Formula  Space group  Method  Result
BaBiNbO6  P-31c, no. 163  r²SCAN  mean net atomic charge of Ba from Bader analysis 1.71 e; mean net atomic charge of Bi from Bader analysis 2.61 e; mean net atomic charge of Nb from Bader analysis 2.86 e; mean net atomic charge of O from Bader analysis -1.20 e
MnPd2Au5  Pbam, no. 55  r²SCAN  mean net atomic charge of Mn from Bader analysis 1.08 e; mean net atomic charge of Pd from Bader analysis -0.05 e; mean net atomic charge of Au from Bader analysis -0.20 e
C16H28Cl2Pt  P-1  r2SCAN+rVV10  mean net atomic charge of Pt from Bader analysis 0.56 e; mean net atomic charge of C from Bader analysis -0.01 e; mean net atomic charge of H from Bader analysis 0.02 e; mean net atomic charge of Cl from Bader analysis -0.51 e
ScZrPtZn  Pmmm, no. 47  r²SCAN  mean net atomic charge of Sc from Bader analysis 1.57 e; mean net atomic charge of Zr from Bader analysis 1.52 e; mean net atomic charge of Pt from Bader analysis -2.15 e; mean net atomic charge of Zn from Bader analysis -0.93 e
K2CaHgCl6  R3, no. 146  r2SCAN+rVV10  mean net atomic charge of K from Bader analysis 0.88 e; mean net atomic charge of Ca from Bader analysis 1.59 e; mean net atomic charge of Hg from Bader analysis 0.99 e; mean net atomic charge of Cl from Bader analysis -0.72 e
ThPaSbN2  I4mm, no. 107  r²SCAN  mean net atomic charge of Th from Bader analysis 2.27 e; mean net atomic charge of Pa from Bader analysis 2.34 e; mean net atomic charge of Sb from Bader analysis -1.37 e; mean net atomic charge of N from Bader analysis -1.62 e
C20H20CuN10O8  P-1  r2SCAN+rVV10  mean net atomic charge of Cu from Bader analysis 1.24 e; mean net atomic charge of C from Bader analysis 0.45 e; mean net atomic charge of O from Bader analysis -0.74 e; mean net atomic charge of N from Bader analysis -0.92 e; mean net atomic charge of H from Bader analysis 0.25 e
PbRhIO6  P312  r²SCAN  mean net atomic charge of Pb from Bader analysis 1.59 e; mean net atomic charge of Rh from Bader analysis 1.45 e; mean net atomic charge of I from Bader analysis 3.41 e; mean net atomic charge of O from Bader analysis -1.08 e
AgNp2I8  C2/m, no. 12  r2SCAN+rVV10  mean net atomic charge of Ag from Bader analysis 0.42 e; mean net atomic charge of Np from Bader analysis 1.82 e; mean net atomic charge of I from Bader analysis -0.51 e
LaMgPd2P2  P-3m1  r²SCAN  mean net atomic charge of La from Bader analysis 1.65 e; mean net atomic charge of Mg from Bader analysis 1.65 e; mean net atomic charge of Pd from Bader analysis -0.67 e; mean net atomic charge of P from Bader analysis -0.98 e
Ba2LaF8  Immm  r²SCAN  mean net atomic charge of Ba from Bader analysis 1.74 e; mean net atomic charge of La from Bader analysis 2.40 e; mean net atomic charge of F from Bader analysis -0.73 e
SrCu3Au2  P6/mmm  r²SCAN  mean net atomic charge of Sr from Bader analysis 1.42 e; mean net atomic charge of Cu from Bader analysis 0.02 e; mean net atomic charge of Au from Bader analysis -0.73 e
Sr8Ni3N8  C2/m, no. 12  r²SCAN  mean net atomic charge of Sr from Bader analysis 1.44 e; mean net atomic charge of Ni from Bader analysis 0.45 e; mean net atomic charge of N from Bader analysis -1.61 e
ordered Sr0.5Ca0.5Au2  Immm, no. 71  r²SCAN  mean net atomic charge of Sr from Bader analysis 1.46 e; mean net atomic charge of Ca from Bader analysis 1.47 e; mean net atomic charge of Au from Bader analysis -0.73 e
SrRu2Al2B  P4/mmm, no. 123  r²SCAN  mean net atomic charge of Sr from Bader analysis 1.34 e; mean net atomic charge of Ru from Bader analysis -1.54 e; mean net atomic charge of Al from Bader analysis 1.04 e; mean net atomic charge of B from Bader analysis -0.35 e
Ca2Ta2O7  C2/m, no. 12  r²SCAN  mean net atomic charge of Ca from Bader analysis 1.63 e; mean net atomic charge of Ta from Bader analysis 2.91 e; mean net atomic charge of O from Bader analysis -1.30 e
La3PtAg  C2/m, no. 12  r²SCAN  mean net atomic charge of La from Bader analysis 1.01 e; mean net atomic charge of Pt from Bader analysis -1.91 e; mean net atomic charge of Ag from Bader analysis -1.12 e
Cs4Tc6Se13  C2/c, no. 15  r2SCAN+rVV10  mean net atomic charge of Cs from Bader analysis 0.80 e; mean net atomic charge of Tc from Bader analysis 0.70 e; mean net atomic charge of Se from Bader analysis -0.57 e
Ti2Rh3Sn  P-3m1  r²SCAN  mean net atomic charge of Ti from Bader analysis 1.51 e; mean net atomic charge of Rh from Bader analysis -1.10 e; mean net atomic charge of Sn from Bader analysis 0.29 e
MnOF  C2/m, no. 12  r2SCAN+U  mean net atomic charge of Mn from Bader analysis 1.93 e; mean net atomic charge of O from Bader analysis -1.16 e; mean net atomic charge of F from Bader analysis -0.77 e
GaZrMoO6  P42nm, no. 102  r2SCAN+U  mean net atomic charge of Ga from Bader analysis 2.04 e; mean net atomic charge of Zr from Bader analysis 2.71 e; mean net atomic charge of Mo from Bader analysis 2.70 e; mean net atomic charge of O from Bader analysis -1.24 e
Nb5Ga2As  I4/mcm, no. 140  r²SCAN  mean net atomic charge of Nb from Bader analysis 0.68 e; mean net atomic charge of Ga from Bader analysis -0.99 e; mean net atomic charge of As from Bader analysis -1.43 e
RbAg2MnCl6  P-1, no. 2  r2SCAN+U+rVV10  mean net atomic charge of Rb from Bader analysis 0.89 e; mean net atomic charge of Ag from Bader analysis 0.73 e; mean net atomic charge of Mn from Bader analysis 1.46 e; mean net atomic charge of Cl from Bader analysis -0.64 e
Y2Pd3PtGe4  P-4m2, no. 115  r²SCAN  mean net atomic charge of Y from Bader analysis 1.80 e; mean net atomic charge of Pd from Bader analysis -0.85 e; mean net atomic charge of Pt from Bader analysis -1.07 e; mean net atomic charge of Ge from Bader analysis 0.01 e
Mg8NiZn2  C2/m, no. 12  r²SCAN  mean net atomic charge of Mg from Bader analysis 1.36 e; mean net atomic charge of Ni from Bader analysis -4.50 e; mean net atomic charge of Zn from Bader analysis -3.20 e
Sc3ZnGa2  P-3m1, no. 164  r²SCAN  mean net atomic charge of Sc from Bader analysis 1.40 e; mean net atomic charge of Zn from Bader analysis -1.14 e; mean net atomic charge of Ga from Bader analysis -1.52 e
Ti4PtN2  Cmcm, no. 63  r²SCAN  mean net atomic charge of Ti from Bader analysis 1.49 e; mean net atomic charge of Pt from Bader analysis -2.17 e; mean net atomic charge of N from Bader analysis -1.89 e
Mn2Pd5Ga  Pbam, no. 55  r²SCAN  mean net atomic charge of Mn from Bader analysis 0.94 e; mean net atomic charge of Pd from Bader analysis -0.49 e; mean net atomic charge of Ga from Bader analysis 0.56 e
ZrGeF6  Fm-3m, no. 225  r²SCAN  mean net atomic charge of Zr from Bader analysis 2.90 e; mean net atomic charge of Ge from Bader analysis 1.65 e; mean net atomic charge of F from Bader analysis -0.76 e
Sc6InAl5  Immm, no. 71  r²SCAN  mean net atomic charge of Sc from Bader analysis 1.29 e; mean net atomic charge of In from Bader analysis -1.35 e; mean net atomic charge of Al from Bader analysis -1.27 e
NH4CH2NS2  Pca21  r2SCAN+rVV10  mean net atomic charge of C from Bader analysis 0.20 e; mean net atomic charge of H from Bader analysis 0.47 e; mean net atomic charge of N from Bader analysis -1.23 e; mean net atomic charge of S from Bader analysis -0.27 e
ScNbW4  F-43m, no. 216  r²SCAN  mean net atomic charge of Sc from Bader analysis 1.60 e; mean net atomic charge of Nb from Bader analysis 0.94 e; mean net atomic charge of W from Bader analysis -0.63 e